Y2CrS4 (yttrium chromium sulfide) [Pca2_1, no. 29] by r2SCAN shifted to the HSE06 gap => RI (long-wavelength limit) 2.71, electronic contribution to the dielectric constant 7.34, 589 nm refractive index 3.00, static electronic birefringence 0.295, optical anisotropy Δn (589 nm) 1.169, direct absorption edge (α = 1 μm⁻¹) 1.61 eV
Ca-Ga-Al compound CaGaAl2 [Pnma, no. 62] by DFT (r2SCAN) => principal EFG component Vzz at the Ca site -0.35 ×10²¹ V/m², EFG asymmetry (Ca) 0.35, abs(CQ) for Ca 0.350 MHz, highest pure quadrupole resonance frequency of calcium 0.074 MHz, principal EFG component Vzz at the Ga site -2.74 ×10²¹ V/m², EFG asymmetry (Ga) 0.24
Sr2MgFeO6 [Fm-3m] by r2SCAN+U => reflectivity at 450 nm 41 %, reflectivity at 550 nm 32 %, reflectivity at 633 nm 24 %, reflectivity at 650 nm 22 %
gadolinium zirconate [Fd-3m, no. 227] by DFT (r2SCAN) => dω_max/dP 4.5 cm-1/GPa, −∂ln ν/∂ln V for the topmost phonon mode 1.03, lowest mode gamma of vibrations at 50 cm-1 or higher 0.8, K 177 GPa; vs experiment: bulk modulus 178 GPa (pyrochlore)
Li2Y2SiS6 [Cc, no. 9] by r2SCAN+SOC => E_form -1.69 eV atom⁻¹
TlSe-type thallium indium disulfide by DFT (r2SCAN) => mass per unit volume 6.09 g/cm3, E_coh per atom 3.28 eV atom⁻¹
CuAsS [Pbcn, no. 60] by DFT (r2SCAN) => net magnetic moment μ 0.00 Bohr magnetons per atom
Na-Pt compound Na4Pt3 [P6/mmm, no. 191] by DFT (r2SCAN) => worst-axis resistivity scaling figure of merit ρ0 × λ 25.7 ×10⁻¹⁶ Ω m²
FeBrCl [Cmc2_1, no. 36] by r2SCAN+U+rVV10 => layer height h from lowest to highest nucleus 2.88 angstrom, lattice strain on going from bulk to free-standing monolayer 0.0 %, centre-to-centre layer separation in the crystal 6.02 angstrom, distance of closest approach between atoms of different layers 3.80 angstrom
Ir-Cu-Zn compound IrCuZn4 [Cmcm, no. 63] by DFT (r2SCAN) => imaginary part of the interband dielectric function at 3 eV 12, imaginary part of the interband dielectric function at 5 eV 11
TlGd2CuSe4 (thallium gadolinium copper selenide) [Cmcm, no. 63] by r2SCAN+rVV10 => mass per unit volume 7.22 g/cm3, energy above the lowest-energy combination of other phases -10 meV per atom, E_coh per atom 4.73 eV atom⁻¹
NaMoO2(BrO4) [P2_12_12, no. 18] by DFT (r2SCAN) => optical dielectric constant calculated with r2SCAN 4.27
TiPdGe (titanium palladium germanide) [Pnma, no. 62], (100) plane strained biaxially by -1.5% by DFT (r2SCAN) => average DOS within approximately ±0.4 eV of the Fermi level 0.384 states/eV per atom, energy difference ΔE with respect to the unstrained lattice 6.645 meV per atom, average of the two in-plane principal stresses (tension taken as positive) -4.569 GPa
C14H18N2OS [P-1, no. 2] by r2SCAN+rVV10 => atomic volume 8.9 Å^3/atom
Ir-Rh-Ni compound Ir4Rh4Ni, (110) thin film, slab thickness of about 11 Å, indexed in the ordered cell, Ir atoms nearest the surface replaced with Pt by HISS => calculated band gap 0.00 eV
Cs2NaCoO4 [P21/m] by r2SCAN+U => net magnetic moment μ 0.00 Bohr magnetons per atom